Formula & Space group & System & Functional & Result \\
\hline
magnesium indium chromium fluoride (MgIn$_2$CrF$_6$) & I4/mmm, no. 139 & - & r²SCAN+SOC & orbital moments (spins along a, Cr) -0.030 μB \\
silver palladium indium oxide (AgPdInO$_4$) & Imma, no. 74 & - & r2SCAN & mean Bader basin volume (Ag) 20.1 Å³; mean Bader basin volume (Pd) 11.4 Å³; mean Bader basin volume (In) 12.2 Å³; mean Bader basin volume (O) 12.1 Å³ \\
Ba$_2$SeS & R$\bar{3}$m, no. 166 & point defect H$_{i}$ & DD-RSH-CAM & transition level above valence band (+1/-1) 2.41 eV; transition level below conduction band (+1/-1) 1.18 eV \\
V$_2$O$_3$(OH)$_3$ & P$\bar{1}$, no. 2 & - & r²SCAN+U & mean electron effective mass 48.00 electron masses \\
MgInMoO4 & Imma & Mg 2p3/2 core level & r²SCAN+U & binding energy from the valence band top 50.47 eV \\
KTl2NpCl8 & P2/m & - & HSE06 & calculated band gap 0.45 eV \\
Sc$_2$OSe$_2$ & C2/m, no. 12 & - & r2SCAN & rms displacement along one axis at 298 K (Sc) 0.088 Å; rms displacement along one axis at 298 K (O) 0.093 Å; rms displacement along one axis at 298 K (Se) 0.088 Å \\
TiTcO4 & C2/m & - & r²SCAN+U & shear modulus 93 GPa; Young's modulus 244 GPa \\